Computed values

ZrAu2RbCsTe4 (P2, monoclinic)
functional: r2SCAN+rVV10
nearest neighbours (Au–Te): 2.77 Å
nearest neighbours (Zr–Te): 2.77 Å
nearest neighbours (Cs–Te): 3.82 Å
nearest neighbours (Rb–Te): 3.83 Å

interface between crystalline Sc3Lu and a-HfO2, with 7 O/nm² at the interface
functional: r2SCAN with HSE06 band edges
remark: a learned potential made the glass; doubtful
hole barrier: 4.647 eV